Computed values

bcc Li, ε_biax = -1.5% in the (001) plane by GGA-PBEsol → intrinsic resistivity at 300 K 11 μΩ-cm; vs experiment: unstrained Li (bcc, Im-3m): resistivity 8.55 μΩ cm (273 K)